DFT results

Crystal & Case & Functional & Remark & Conductivity mass at 300 K (a) [m_e] & Conductivity mass at 300 K (c) [m_e] \\
\hline
chalcopyrite zinc silicon arsenide & electrons in the conduction band & PBEsol on HSE06 bands + spin-orbit coupling & The power factor isn't converged with the carriers' mesh of wavevectors & 0.30 & 0.57 \\